{"compound": "La5SbSe4", "space_group": "#71", "method": "r2SCAN+rVV10", "perceptual lightness L*": 53, "CIELAB a*": -7, "b* coordinate in CIELAB colour space": 2, "CIELAB chroma C*": 7}
{"compound": "Fe2CoSnC", "space_group": "#65", "method": "r2SCAN", "bulk modulus K [GPa]": 173}
{"compound": "MnCu5Al2", "space_group": "#123", "method": "r2SCAN", "volume per atom [Å^3/atom]": 12.5}
{"compound": "InGa3O6", "space_group": "Cm", "system": "interstitial H, in the growth that favours it most", "method": "r2SCAN with HSE06 band edges", "remark": "The perfect crystal gains by a distortion that a defect or a carrier set off in another calculation, so it is probably unstable at 0 K, and these numbers are for the undistorted form", "midgap formation energy [eV]": -0.47}
{"compound": "LaSnF7", "space_group": "P21/c", "method": "HSE06", "calculated Eg [eV]": 7.83}
{"compound": "Sr2SnS5", "space_group": "#18", "method": "r2SCAN shifted to the HSE06 gap", "calculated absorption onset energy minus bandgap [eV]": 0.43, "photon energy at which the direct absorption coefficient reaches 10 μm⁻¹ [eV]": 2.98, "direct absorption coefficient at 589 nm [per μm]": 0.051, "photovoltaic efficiency limit of a 0.5 μm film from direct optical transitions [%]": 12.7}
{"compound": "Cs2TlF6", "space_group": "#225", "method": "r2SCAN", "TMF [K]": 274, "spin-wave bandwidth [meV]": 1730}
{"compound": "GaAl2As3", "space_group": "I-4m2", "system": "+2% uniaxial strain along [001]", "method": "PBEsol+SOC", "calculated direct band gap [eV]": 1.086}
{"compound": "CaGa2O4", "space_group": "#14", "method": "r2SCAN", "hole mass 23° off [101] [m_e]": 19, "effective mass of holes in the b direction [m_e]": 40}
{"compound": "ScTi2", "space_group": "#63", "method": "r2SCAN", "average interband dielectric loss factor ε″ over the 800–2500 nm band": 36}
{"compound": "TlHgNbBr6", "space_group": "P-31c", "method": "r2SCAN+rVV10", "mean Bader basin volume V_Bader of Tl [Å3]": 33.6, "mean Bader basin volume V_Bader of Hg [Å3]": 38.0, "mean Bader basin volume V_Bader of Nb [Å3]": 12.4, "mean Bader basin volume V_Bader of Br [Å3]": 37.1}
{"compound": "Tl2Hg2PdCl8", "space_group": "#12", "system": "p-type carriers", "method": "HSE06 + SOC", "(PF/τ)_max (300 K) [×10¹⁰ W/(m K² s)]": 12, "(PF/τ)_max (600 K) [×10¹⁰ W/(m K² s)]": 18, "(PF/τ)_max (900 K) [×10¹⁰ W/(m K² s)]": 19}